Within HSE06 hybrid DFT, the V_Si–N_C pair in 3C-SiC [F4̄3m] (remark: shallow levels aren't counted) is found to have a highest stable charge state of 1 e and a most negative thermodynamically stable charge state of -1 e.